Calculated properties

trigonal AlTl2NaBr6 [P-3m1] was studied in r²SCAN+rVV10 shifted to the HSE06 gap, where its static index of refraction (electronic only) equals 1.94, its high-frequency dielectric constant equals 3.76, its n at 589 nm equals 1.99, its double refraction at long wavelengths equals 0.050, its refractive-index anisotropy at 589 nm equals 0.060 and its νd equals 24. Experiment gives ZrS2 (CdI2 type, P-3m1) an electronic permittivity of 9.23 (in the basal plane, 298 K, infrared reflectance). Experiment gives ZrS2 (P-3m1) a refractive index of 1.74 (along c). Within r²SCAN shifted to the HSE06 gap, cubic ZrS2 [Fd-3m] is found to have a static index of refraction (electronic only) of 2.84, a high-frequency dielectric constant of 8.06, a n at 589 nm of 3.37, an E_onset (direct absorption, α = 1/μm) of 1.39 eV, a calculated absorption onset energy minus bandgap of 0.14 eV and an E_onset (direct absorption, α = 10/μm) of 2.37 eV. rhombohedral BiFeB2O6 [R-3] was studied in r²SCAN+U shifted to the HSE06 gap, where its static index of refraction (electronic only) equals 2.09, its high-frequency dielectric constant equals 4.36, its n at 589 nm equals 2.17, its double refraction at long wavelengths equals 0.072, its refractive-index anisotropy at 589 nm equals 0.074 and its νd equals 16. trigonal CrGdSeO6 [P-31c] was studied in r²SCAN+U shifted to the HSE06 gap, where its static index of refraction (electronic only) equals 2.01, its high-frequency dielectric constant equals 4.03, its n at 589 nm equals 2.05, its double refraction at long wavelengths equals 0.091, its refractive-index anisotropy at 589 nm equals 0.107 and its νd equals 32. trigonal CdMg2P2 [P3m1] was studied in r²SCAN shifted to the HSE06 gap, where its static index of refraction (electronic only) equals 3.10, its high-frequency dielectric constant equals 9.62, its n at 589 nm equals 3.60, its double refraction at long wavelengths equals 0.120, its refractive-index anisotropy at 589 nm equals 0.165 and its E_onset (direct absorption, α = 1/μm) equals 1.84 eV. hexagonal HgRb6S4 [P6_3mc] was studied in r²SCAN+rVV10 shifted to the HSE06 gap, where its static index of refraction (electronic only) equals 1.96, its high-frequency dielectric constant equals 3.86, its n at 589 nm equals 2.09, its double refraction at long wavelengths equals 0.013, its refractive-index anisotropy at 589 nm equals 0.015 and its E_onset (direct absorption, α = 1/μm) equals 2.61 eV. Within r²SCAN+U shifted to the HSE06 gap, Nd2NiMnO6 [P21/c] is found to have a static index of refraction (electronic only) of 2.35, a high-frequency dielectric constant of 5.50, a n at 589 nm of 2.48, a double refraction at long wavelengths of 0.029, a refractive-index anisotropy at 589 nm of 0.033 and a νd of 11. tetragonal Sn4CaTe5 [I4/mmm] was studied in r²SCAN+rVV10 shifted to the HSE06 gap, where its static index of refraction (electronic only) equals 5.76, its high-frequency dielectric constant equals 33.2, its n at 589 nm equals 3.42, its double refraction at long wavelengths equals 0.961, its refractive-index anisotropy at 589 nm equals 2.070 and its E_onset (direct absorption, α = 1/μm) equals 0.62 eV. K2MgH2F2 [I4/mmm] was studied in r²SCAN shifted to the HSE06 gap, where its static index of refraction (electronic only) equals 1.53, its high-frequency dielectric constant equals 2.35, its n at 589 nm equals 1.55, its double refraction at long wavelengths equals 0.039, its refractive-index anisotropy at 589 nm equals 0.045 and its νd equals 45. monoclinic C10H13BiI2O2 [C2/c] was studied in r²SCAN+rVV10 shifted to the HSE06 gap, where its static index of refraction (electronic only) equals 1.95, its high-frequency dielectric constant equals 3.81, its n at 589 nm equals 2.04, its double refraction at long wavelengths equals 0.218, its refractive-index anisotropy at 589 nm equals 0.298 and its νd equals 14. Within r²SCAN shifted to the HSE06 gap, monoclinic MgBiS2Br [C2/m] is found to have a static index of refraction (electronic only) of 2.58, a high-frequency dielectric constant of 6.66, a n at 589 nm of 2.78, a double refraction at long wavelengths of 0.220, a refractive-index anisotropy at 589 nm of 0.299 and a νd of 10. Within r²SCAN shifted to the HSE06 gap, trigonal RhHgAgF6 [P-31c] is found to have a static index of refraction (electronic only) of 1.83, a high-frequency dielectric constant of 3.36, a n at 589 nm of 1.91, a double refraction at long wavelengths of 0.146, a refractive-index anisotropy at 589 nm of 0.185 and an E_onset (direct absorption, α = 1/μm) of 2.96 eV.